First-principles data

Within r²SCAN+rVV10 with HSE06 band edges, O-site F (F_O) in dehydroxylated pyrophyllite (Al2Si4O11) (Wyckoff position 1a (0, 0, 0)) (remark: further charges may be stable) is found to have a charge-state transition level (+1/−1) referenced to the VBM of 4.85 eV and a charge-state transition level (+1/−1) under the CBM of 1.27 eV.

Sn-site Nd in O5SSn2 (space group P-42_1c, #114) (site 8e at 0.01 0.16 0.13) was studied in HSE06 hybrid DFT (remark: 4f levels left out), where its charge-state transition level (+1/−3) referenced to the VBM equals 3.43 eV and its charge-state transition level (+1/−3) under the CBM equals 1.16 eV.

Within DD-RSH-CAM, interstitial Se in Ca5SeS4 (space group C2/m) is found to have a charge-state transition level (+2/+1) referenced to the VBM of 0.67 eV, a charge-state transition level (+2/+1) under the CBM of 3.32 eV, a charge-state transition level (+1/0) referenced to the VBM of 0.76 eV and a donor ionization energy (+1/0) of 3.24 eV.

The S self-interstitial (S_i) in defect chalcopyrite ZnGa2S4 was studied in r²SCAN with HSE06 band edges, where its charge-state transition level (+2/+1) referenced to the VBM equals 0.83 eV, its charge-state transition level (+2/+1) under the CBM equals 2.71 eV, its charge-state transition level (+1/0) referenced to the VBM equals 0.87 eV, its donor ionization energy (+1/0) equals 2.68 eV, its charge-state transition level (0/−2) referenced to the VBM equals 3.26 eV and its charge-state transition level (0/−2) under the CBM equals 0.28 eV.

Within r²SCAN with HSE06 band edges, O-site As (As_O) in monoclinic HfO2 (space group P21/c, #14) (Wyck. 4e, frac. coords [0.43, 0.17, 0.66]) (remark: further charges may be stable) is found to have a charge-state transition level (+3/+1) referenced to the VBM of 2.56 eV, a charge-state transition level (+3/+1) under the CBM of 3.12 eV, a charge-state transition level (+1/−1) referenced to the VBM of 3.44 eV and a charge-state transition level (+1/−1) under the CBM of 2.25 eV.

O on N's site in Ga7BN8 (space group Cm) (site 4b at 0.08 0.28 0.53) was studied in r²SCAN with HSE06 band edges (remark: further charges may be stable), where its charge-state transition level (+1/−1) referenced to the VBM equals 3.29 eV and its charge-state transition level (+1/−1) under the CBM equals 0.10 eV.

Within r²SCAN with HSE06 band edges, Ba-site K (K_Ba) in cubic perovskite BaSnO3 (remark: further charges may be stable) is found to have an acceptor ionization energy (0/−1) of 0.52 eV and a charge-state transition level (0/−1) under the CBM of 2.00 eV.

Within r²SCAN with HSE06 band edges, Pb on Bi's site in Bi2O3 (space group P21/c) (site 4e at 0.21 0.59 0.07) (remark: further charges may be stable) is found to have a charge-state transition level (+1/−1) referenced to the VBM of 0.62 eV and a charge-state transition level (+1/−1) under the CBM of 2.71 eV.